compound & symmetry & method & result \\
\hline
AsHgNa & P6$_3$mc, no. 186 & r²SCAN+rVV10 & volume of the conventional unit cell 132.1 Å³; number of formula units Z 2; volume per atom 22.02 Å³ \\
HgPb$_3$SeTe$_3$ & Amm2, no. 38 & mBEEF & volume of the conventional unit cell 551.0 Å³; number of formula units Z 2 \\
ordered Hg$_{1.5}$Zn$_{1.5}$P$_2$ & P-43m, no. 215 & PET-OMat-S (machine-learned potential) & volume of the conventional unit cell 219.5 Å³; number of atoms in the cell 10 \\
Co3IrGa4 & Pmmm & GGA-PBEsol & volume of the conventional unit cell 97.05 Å³; number of formula units Z 1 \\
Hg$_3$Ir$_2$Sc$_3$ & P-62m, no. 189 & MACE-MPA-0 (machine-learned potential) & volume of the conventional unit cell 156.6 Å³; number of formula units Z 1 \\
Ag$_2$LiO$_6$Pd$_3$ & P2/m, no. 10 & DFT-LDA & volume of the conventional unit cell 145.3 Å³; number of atoms in the cell 12 \\
IMgNZn & R3m, no. 160 & r²SCAN & volume of the conventional unit cell (hexagonal axes) 205.2 Å³; number of atoms in the cell 12 \\
AlInN$_4$Sc$_2$ & I-4m2, no. 119 & MACE-MPA-0 (machine-learned potential) & volume of the conventional unit cell 178.6 Å³; number of formula units Z 2; volume per atom 11.16 Å³ \\
O$_7$Pb$_3$V$_2$ & Ccce, no. 68 & PBE+U & volume of the conventional unit cell (Z = 4) 676.8 Å³ \\
CdPbTi$_2$ & Pmmm, no. 47 & PET-OMAD-S (machine-learned potential) & volume of the conventional unit cell (Z = 1) 75.81 Å³; volume per atom 18.95 Å³ \\
C$_{15}$H$_{15}$IN$_2$O$_4$ & Cc, no. 9 & r²SCAN+rVV10 & volume of the conventional unit cell (Z = 4) 1526 Å³ \\
AlRu & Cmme, no. 67 & PET-OMAD-S (machine-learned potential) & volume of the conventional unit cell (16 atoms) 216.9 Å³ \\
GeO$_4$Sn & Cmmm, no. 65 & GGA-PBE & volume of the conventional unit cell 133.3 Å³; number of formula units Z 2 \\
Au$_2$InSn$_3$ & P-6m2, no. 187 & GGA-PBEsol & volume of the conventional unit cell (Z = 1) 141.4 Å³ \\
AgGeInTe$_4$Zn & I-4, no. 82 & r²SCAN & volume of the conventional unit cell (16 atoms) 537.6 Å³ \\
GeI$_3$Tl & R3m, no. 160 & r²SCAN & volume of the conventional unit cell (hexagonal axes, Z = 3) 664.8 Å³ \\
La$_2$Pd$_6$Zn & P-3m1, no. 164 & r²SCAN+SOC & volume of the conventional unit cell 170.2 Å³; number of formula units Z 1 \\
MoS$_2$Se$_2$W & Pm, no. 6 & PBE+D3(BJ) & volume of the conventional unit cell 223.3 Å³; number of atoms in the cell 12 \\
CoPtRuW & Pmmm, no. 47 & r²SCAN & volume of the conventional unit cell (4 atoms) 54.98 Å³ \\
LiGa2AsSe2 & I-4m2 & r²SCAN & volume of the conventional unit cell (12 atoms) 276.6 Å³ \\
Hf3Zr3Ga2O2 & Cm & r²SCAN & volume of the conventional unit cell (20 atoms) 331.6 Å³ \\
Cs3RbAu2P2 & Pm & GGA-PBEsol & volume of the conventional unit cell 260.9 Å³; number of atoms in the cell 8 \\
Hg$_6$SSe$_6$Sn$_2$Te & Imm2, no. 44 & PET-OMat-S (machine-learned potential) & volume of the conventional unit cell (32 atoms) 817.9 Å³ \\
AlF$_9$H$_3$Y & R3, no. 146 & r²SCAN & volume of the conventional unit cell (hexagonal axes) 502.7 Å³; number of atoms in the cell 42 \\